Compound	Space group	System	Method	Remark	Result
BaPtBi	P-6m2	-	DFT (PBEsol)	-	density 9.92 g/cc; energy relative to competing phases 26 meV per atom; DOS at EF 0.68 per eV per atom
Zn6HfMg2	#71	-	r2SCAN meta-GGA	-	zz component of the Mg electric-field-gradient tensor in its principal axis system 0.15 ×10²¹ V/m²; Mg quadrupolar asymmetry parameter ηQ 0.80; Mg quadrupolar coupling magnitude 0.740 MHz; highest NQR transition frequency for Mg 0.202 MHz; zz component of the Hf electric-field-gradient tensor in its principal axis system 11.7 ×10²¹ V/m²; Hf quadrupolar asymmetry parameter ηQ 0.86
Al4In2P3Sb3	#156	-	HSE06 hybrid DFT	-	volume 26.5 Å3/atom
Pb2SrTe3	#164	-	N12-SX	-	calculated direct band gap 1.758 eV
amorphous In28.1Zn6.4Si5.6O59.8	-	-	r2SCAN meta-GGA	a learned potential made the glass	DC dielectric constant 13.947
IrCoAgF6	#163	temp. 300 K	r2SCAN+U	-	a-axis lattice thermal conductivity 2.0 W/(m K); lattice thermal conductivity along [010] 2.0 W/(m K); κL,c 0.93 W/(m K)
Ti2AlN	R3m	neutral N vacancy, N-rich	r2SCAN meta-GGA	-	ΔEf without atomic relaxation 5.06 eV; net moment change 0.0 μB
Sc6SbAs5	#12	-	r2SCAN meta-GGA	-	calculated bandgap 0.00 eV
Pu2ScCs3Te6	#12	-	r2SCAN+rVV10	-	barycentre of the filled part of the Pu 5f band referenced to the valence band edge Ev -0.77 eV; 5s orbital population per Te atom (occupied states) 1.7; barycentre of the filled part of the Te 5s band referenced to the valence band edge Ev -10.48 eV; 5p orbital population per Te atom (occupied states) 4.7; barycentre of the filled part of the Te 5p band referenced to the valence band edge Ev -1.95 eV
B6P2AsSb3	P3m1	-1.6% biaxial strain in the (10-10) plane	DFT (PBEsol)	-	E(ε) − E(0) 7.789 meV per atom; half-trace of the in-plane stress tensor (compression negative) -5.441 GPa
Al2Ti	#194	Mn on the Ti site (Mn_Ti), site fraction 1/12	DFT-LDA	-	density of electronic states g(E) within roughly 0.4 eV on either side of the Fermi level 0.510 states/eV per atom; spin polarisation of the electronic states near the Fermi level 0.02 %; net μ_spin per cell 2.342 μB; highest spin moment of any atom 3.494 μB
Cd2PtSn	Cmc21	-	MVS	-	density of electronic states g(E) within roughly 0.2 eV on either side of the Fermi level 0.327 states/eV per atom
Pd4RhBa2Sb3	#115	-	r2SCAN meta-GGA	-	⟨q_Bader⟩(Ba) 1.29 e; ⟨q_Bader⟩(Rh) -0.28 e; ⟨q_Bader⟩(Pd) -0.55 e; ⟨q_Bader⟩(Sb) -0.04 e
Sn2Ir2Sr	#139	119Sn Mössbauer effect	r2SCAN meta-GGA	-	δ(Sn) relative to CaSnO3 or SnO2 1.59 mm/s; quadrupole splitting (QS) at the Sn site 0.23 mm/s; zz component of the Sn electric-field-gradient tensor in its principal axis system -2.72 ×10²¹ V/m²; Sn quadrupolar asymmetry parameter ηQ 0.00
Na2ScInSe4	P2/m	-	HSE06 hybrid DFT	-	calculated bandgap 1.48 eV
RuHf	#227	-	r2SCAN meta-GGA	-	shear elastic modulus 46 GPa; Young's modulus E 128 GPa